Computed values

Y2Al3Si2 (C2/m, #12) | DFT (r2SCAN) | mean linear thermal expansion (1000 K) 13.4 ppm/K
film of a-B0.7Dy0.3O1.5 on Si | DFT (r2SCAN) (remark: a learned potential made the glass; this method failed its lab check) | insulator density 4.160 g/cm³ | insulator's optical permittivity 2.632